When LaAu2InO4 (P-1) is calculated with DFT (r2SCAN), the unit cell volume is 990.7 Å³, the number of formula units Z is 8 and the volume per atom is 15.48 Å³.

We ran DFT (r2SCAN) on Ag3LaGa2O6 (C2/m) and found that its unit cell volume (24 atoms) is 335.0 Å³.

We ran r²SCAN+rVV10 on tetragonal Cs4UO5 (I4) and found that its unit cell volume is 467.6 Å³, its number of formula units Z is 2 and its volume per atom is 23.38 Å³.

When lonsdaleite Si is calculated with PET-OMat-S (machine-learned potential), the unit cell volume (4 atoms) is 81.68 Å³ and the volume per atom is 20.42 Å³.